Task: estimate the r2SCANh result for LiCoMnO4 [P4122].
Answer: cell volume V 255.4 Å³ and number of formula units Z 4